Task: estimate the r2SCAN+rVV10 result for Ba1 Bi2 Cu1 S4 (space group Cmcm, no. 63).
Answer: light transmittance τ<sub>v</sub> of a 10 nm layer 31 %, width of the photon-energy range with hyperbolic dispersion 0.41 eV and average interband contribution to Im(ε) in the 800–2500 nm range 3.8

Q: What does r2SCAN give for F4 Fr2 Tl1 (space group I4/mmm, no. 139)?
A: The light transmittance τ<sub>v</sub> of a 10 nm layer is 99 %, the width of the photon-energy range with hyperbolic dispersion is 1.23 eV and the average interband contribution to Im(ε) in the 800–2500 nm range is 0.00.

Q: What does r2SCAN give for Bi1 O4 Re1 (space group Cmcm, no. 63)?
A: The light transmittance τ<sub>v</sub> of a 10 nm layer is 69 %, the width of the photon-energy range with hyperbolic dispersion is 0.90 eV and the average interband contribution to Im(ε) in the 800–2500 nm range is 7.2.

Q: What does r2SCAN give for Au2 Ca2 La1 (space group P4/mbm, no. 127)?
A: The light transmittance τ<sub>v</sub> of a 10 nm layer is 38 %, the width of the photon-energy range with hyperbolic dispersion is 0.00 eV and the average interband contribution to Im(ε) in the 800–2500 nm range is 38.

Task: estimate the r2SCAN result for Ca8NiAu2 (space group C2/m).
Answer: light transmittance τ<sub>v</sub> of a 10 nm layer 47 %, width of the photon-energy range with hyperbolic dispersion 0.00 eV and average interband contribution to Im(ε) in the 800–2500 nm range 32